DFT results

Crystal	Symmetry	Method	Remark	Result
ordered Cs0.8Rb0.2Br	I4/mmm, no. 139	r2SCAN+rVV10	-	electron effective mass mn* (density of states) 0.38 m_0; electron effective density of states (Nc) at 300 K 5.9e+18 per cm³; energy separation to the next conduction band 0.37 eV; hole effective mass mp* 4.1 m_0; m*_DOS,h 14 m_0; Nv at 300 K 1.4e+21 per cm³
AlCl3 (aluminum chloride)	R-3, no. 148	rVV10	-	lowest zone-center optical phonon frequency (negative if imaginary) 114.3 cm⁻¹
NRh2Zr4	Fd-3m, no. 227	DFT-r2SCAN	-	ΔHf -1.1 eV atom⁻¹
CuNSc3	Imma, no. 74	DFT-r2SCAN	another defect is cheaper	minimum anti-site pair energy 4.95 eV